First-principles data

Crystal  Symmetry  Case  Functional  Remark  Result
a-Si70N30 (at.%, 2.268 g/cc)  -  -  r2SCAN+rVV10  a learned potential made the glass  P -4.7 GPa
Y2IrCu3Ge4  P-4m2, #115  -  r2SCAN meta-GGA  -  theoretical band gap with SOC 0.00 eV
MgPtAl5  P4/mmm, #123  -  r2SCAN meta-GGA  -  Bader volume averaged over Mg sites 5.9 Å3; Bader volume averaged over Pt sites 39.2 Å3; Bader volume averaged over Al sites 15.1 Å3
BaMgPt2Ga2  P-3m1  -  r2SCAN meta-GGA  -  average partial charge on barium by Bader partitioning 1.31 e; average partial charge on magnesium by Bader partitioning 1.62 e; average partial charge on platinum by Bader partitioning -1.65 e; average partial charge on gallium by Bader partitioning 0.18 e
InGe6Se8  R-3  (01-15) surface  r2SCAN+rVV10  -  γ_surf 0.21 J/m2
TaRu2  P-6m2  -  DFT (PBEsol)  -  D_calc 14.36 g/cm³; average nearest-neighbor distance 2.679 Å; unit cell dimension a 2.774 Å; cell length c 13.29 Å; mean bond length between the Ta site and its 12 nearest neighbours 2.785 Å
MoSi2-type Au2Al  -  As at the Al position (AsAl), 1 in every 9 substituted  rev-vdW-DF2  doubtful: it includes the strain energy of another functional's geometry  substitution energy 1.68 eV
Ag3SbS4  Pmn21  -  r2SCAN meta-GGA  -  elastic stiffness C11 63.4 GPa; elastic stiffness C12 43.2 GPa; elastic stiffness C13 36.5 GPa; elastic stiffness C22 68.3 GPa; elastic stiffness C23 43.8 GPa; elastic stiffness C33 81.2 GPa